Computed values

r2SCAN meta-GGA predicts that tetragonal MnCo2ZnN in No. 123 has an electric field gradient Vzz at Mn of -8.17 ×10²¹ V/m², an asymmetry parameter of the electric field gradient at Mn of 0.00, a modulus of the manganese nuclear quadrupole coupling e²Qq/h of 65.2 MHz, a highest ν_NQR(Mn) of 19.6 MHz, an electric field gradient Vzz at Co of 4.17 ×10²¹ V/m² and an asymmetry parameter of the electric field gradient at Co of 0.36.